DFT results

[DFT (PBEsol)] tetragonal LaY₄Cu (No. 123), with the lattice vectors of LaY₄Ag: electrical resistivity at 300 K = 92.0 μΩ-cm
[r2SCAN meta-GGA] tetragonal Hf₂TiAgN (No. 123): interband imaginary permittivity ε″ at 3 eV = 16, interband imaginary permittivity ε″ at 5 eV = 7.2
[HSE06 hybrid DFT] monoclinic ordered Cd₀.₅Hg₀.₅Se (010) surface (No. 8), d_slab = 10.8 Å: surface EA = 4.50 eV
[r²SCAN with HSE06 band edges] monoclinic CaZrSi₂O₇ (No. 5), O vacancy, 2b site (0, 0.23, 0.5), under growth conditions most favorable to the defect (remark: further charges may be stable): midgap formation energy = -0.03 eV
[PET-MAD-S 1.6 (machine-learned potential)] tetragonal AgHg₂InSe₄ (No. 121) (remark: without LO-TO splitting): highest Γ-point phonon frequency = 197 cm-1
[r2SCAN meta-GGA] tetragonal CaAl₂Te₄ (No. 97): volume = 32.1 Å^3/atom
[PBE0] cubic Sc₂O₃, Sc vacancy neighboring Sc-site Si (remark: the host may rearrange around Si_Sc–v_Sc(+2); the host may rearrange around Si_Sc–v_Sc(+1)): (+/2+) charge transition level above the VBM = 1.16 eV
[DFT (PBEsol)] triclinic Cd₂Mg₃ZnTe₆ (No. 1): static dielectric constant ε_0 = 9.6